First-principles data

Within r²SCAN, LiAg in R-3m is found to have a resistivity at 300 K of 6 μΩ cm.
triclinic AgAl₅ in P1̄ was studied in GGA-PBEsol, where its resistivity at 300 K equals 6 μΩ cm.
L21 Fe₂MnSi was studied in GGA-PBEsol, where its resistivity at 300 K equals 90 μΩ cm.
Within r²SCAN, hexagonal WPtCu in P6̄m2 (remark: doubtful: the k-mesh, or the interpolation on it, may be too coarse) is found to have a resistivity at 300 K of 19 μΩ cm.
cubic BaPtSn in P2₁3 was studied in PBEsol+SOC, where its resistivity at 300 K equals 48 μΩ cm.
Within GGA-PBEsol, cubic perovskite SrCoO3 in Pm-3m is found to have a resistivity at 300 K of 24 μΩ cm.
Within r²SCAN, V2GaC in P63/mmc is found to have a resistivity at 300 K of 22 μΩ cm.
Within r²SCAN, WMoRu5Ir in Amm2 is found to have a resistivity at 300 K of 19 μΩ cm.
Within r²SCAN, SrCu2Sn2 in C2/m is found to have a resistivity at 300 K of 19 μΩ cm.
Within r²SCAN, CaYPt2 in P4/mmm is found to have a resistivity at 300 K of 7 μΩ cm.
Within GGA-PBEsol, tetragonal Ca₃AgMg₂ in P4/mmm is found to have a resistivity at 300 K of 13 μΩ cm.
Within GGA-PBEsol, hexagonal SrCu₂Al₃ in P6/mmm is found to have a resistivity at 300 K of 10 μΩ cm.
Within r²SCAN, BaIr2P2 in I4/mmm is found to have a resistivity at 300 K of 37 μΩ cm.
Y2CdCu3 in P4mm was studied in r²SCAN, where its resistivity at 300 K equals 22 μΩ cm.
orthorhombic TaWN₂ in Cmc2₁ was studied in r²SCAN, where its resistivity at 300 K equals 33 μΩ cm.
Within GGA-PBEsol, rhombohedral Mg₅Ag in R32 (using the Mg₅In cell parameters) is found to have a resistivity at 300 K of 7 μΩ cm.
tetragonal Ti₆Os₅Hg in P4/mmm was studied in r²SCAN, where its resistivity at 300 K equals 36 μΩ cm.
Within r²SCAN, Nb4Ru in R-3m is found to have a resistivity at 300 K of 10 μΩ cm.